DFT results

According to DFT-r2SCAN, Ga8O18B4 (No. 8) has a largest longitudinal e of 0.44 C/m², a largest longitudinal d of 2.7 pC/N, a largest shear d of 3.1 pC/N, a size of hydrostatic d of 1.2 pC/N, a largest longitudinal g of 36.7 mV m/N and a largest thickness coupling k2 of 1.2 %.
At the r²SCAN+rVV10 and r²SCAN level, AgGa2AsSe2 (I-4m2) shows a largest longitudinal e of 0.11 C/m², a size of hydrostatic d of 0.0 pC/N, a largest thickness coupling k2 of 0.1 %, a largest shear thickness coupling k2 of 0.6 %, a largest clamped film e31f of 0.15 C/m² and a largest harvesting figure of 0.2 GPa.
According to r²SCAN+rVV10 and r²SCAN, CH3NH3AsO2·H2O (P21) has a largest longitudinal e of 0.10 C/m², a largest longitudinal d of 3.5 pC/N, a size of hydrostatic d of 1.9 pC/N, a largest longitudinal g of 63.6 mV m/N, a largest thickness coupling k2 of 0.3 % and a largest shear thickness coupling k2 of 0.7 %.
According to DFT-r2SCAN, 27H-silicon carbide has a largest longitudinal e of 0.06 C/m², a largest longitudinal d of 0.1 pC/N, a largest shear d of 0.1 pC/N, a size of hydrostatic d of 0.1 pC/N, a largest longitudinal g of 1.2 mV m/N and a largest thickness coupling k2 of 0.0 %.